We ran r2SCAN+rVV10 on K2SiSe3 (space group C2/m) and found that its unit cell volume (Z = 4) is 722.9 Å³. We ran DFT-PBEsol on Rh6CaAs3Te (space group P-6m2) and found that its volume of the unit cell (Z = 1) is 176.0 Å³. When La2Fe3Co intermetallic (space group R-3m) is calculated with DFT-r2SCAN, the unit cell volume (hexagonal axes) is 319.0 Å³, the number of atoms in the cell is 18 and the volume per atom is 17.72 Å³. When trigonal tellurium (space group P3121) is calculated with PBE0, the cell volume is 112.1 Å³ and the number of atoms in the cell is 3. We ran DFT-r2SCAN on In2GeSTe2 (space group Fmm2) and found that its volume of the conventional unit cell (24 atoms) is 643.4 Å³. We ran MACE-MPA-0 (machine-learned potential) on AuSbO2 (space group R-3m) and found that its unit cell volume (hexagonal axes) is 212.1 Å³ and its number of formula units Z is 3. When VAg3 intermetallic (space group Pm-3m) is calculated with DFT-PBE, the unit-cell volume is 70.67 Å³ and the number of formula units Z is 1. When lanthanum oxytelluride (space group I4/mmm) is calculated with DFT-PBEsol, the volume of the unit cell (Z = 2) is 215.8 Å³ and the volume per atom is 21.58 Å³. When La2ZnGa intermetallic (space group P4/mmm) is calculated with PET-OMat-S (machine-learned potential), the unit cell volume is 107.2 Å³ and the number of atoms in the cell is 4. We ran DFT-PBEsol on vanadium monoxide (space group Cmcm) and found that its cell volume V is 68.02 Å³, its number of atoms in the cell is 8 and its volume per atom is 8.503 Å³. We ran DFT-r2SCAN on CaSrBN2I (space group R3m) and found that its conventional cell volume (hexagonal axes) is 391.7 Å³ and its number of atoms in the cell is 18. When omega-tungsten diboride is calculated with rVV10, the cell volume is 112.2 Å³ and the number of atoms in the cell is 12. When CuAl2-type chromium diantimonide (space group I4/mcm) is calculated with MACE-MPA-0 (machine-learned potential), the volume of the conventional unit cell (12 atoms) is 251.5 Å³. We ran DFT-r2SCAN on Hf2GeN4 (space group P4122) and found that its unit cell volume (28 atoms) is 340.2 Å³. When CuMn4C2As (space group P-6m2) is calculated with DFT-r2SCAN, the unit cell volume is 89.92 Å³ and the number of formula units Z is 1. We ran DFT-r2SCAN on MgRuGe (magnesium ruthenium germanide) (space group I4mm) and found that its unit cell volume (6 atoms) is 91.14 Å³. We ran DFT (LDA) on Ba2GeSe4 (space group P21/m) and found that its volume of the conventional unit cell (14 atoms) is 403.3 Å³ and its volume per atom is 28.80 Å³. We ran DFT-HSE06 on Mg2Ca2SeS3 (space group Amm2) and found that its unit cell volume is 367.6 Å³ and its number of atoms in the cell is 16. When cadmium chloride (space group R-3m) is calculated with PBE+D4, the cell volume V (hexagonal axes, 9 atoms) is 228.2 Å³. We ran DFT-r2SCAN on ScHfTi2N4 (space group R3m) and found that its cell volume V (hexagonal axes, 24 atoms) is 251.3 Å³. When Ti4Cd (space group Fmmm) is calculated with DFT-r2SCAN, the conventional cell volume is 356.5 Å³ and the number of atoms in the cell is 20. When Ti2ZnAl intermetallic (space group P4/mmm) is calculated with DFT-PBEsol, the unit cell volume (4 atoms) is 61.00 Å³. When AgLiO (space group P4/mmm) is calculated with revPBE, the volume of the unit cell is 38.80 Å³ and the number of formula units Z is 1. We ran PBE+D3(BJ) on zirconium tetrachloride (space group P2/c) (remark: doubtful) and found that its cell volume V is 275.5 Å³ and its number of formula units Z is 2.